Simulation summary

Formula & Symmetry & Functional & Total magnetic moment per formula unit [μB] \\
\hline
AgAlS$_{2}$ & P$\bar{4}$m2, tetragonal & r²SCAN+rVV10 & 0.00 \\
SrSO4 & Cmcm & DFT-HSE06 & 0.00 \\